Calculated properties

With r2SCAN, we obtain for La2(CN2)3 (space group C2/m) a bulk modulus of 89 GPa.
Calculations on ordered Zr0.5Ti0.5N (space group R-3m) with r2SCAN yield a bulk modulus of 270 GPa.
Calculations on Ba15 Eu1 O40 Sc16 (space group Pm) with r2SCAN yield a bulk modulus of 108 GPa.
With r2SCAN, we obtain for Ca1 La2 Ni6 (space group P6/mmm) a bulk modulus of 89 GPa.
With r2SCAN, we obtain for Fe1 P1 S1 (space group P21/c) a bulk modulus of 170 GPa.
With r2SCAN+U, we obtain for Fe1 O6 Rh1 Te1 (space group P42nm) a bulk modulus of 218 GPa.
With r2SCAN, we obtain for Ni1 Sn1 Y1 (space group Pnma) a bulk modulus of 97 GPa.
With MACE-MPA-0 (machine-learned potential), we obtain for Ac1 Al1 Li2 S1 Se2 Te1 (space group P1) a bulk modulus of 39 GPa.